DFT (r2SCAN) predicts that YMg2Cu2 (P21/m) has a N(EF) of 0.47 per eV per atom.
DFT (r2SCAN) gives the (11-20) surface plane of F2TlV (R-3m, #166) (8.2 Å thick) a spin polarisation near the Fermi level of 21.02 % and a highest spin magnetic moment among all atomic sites of 2.423 μB.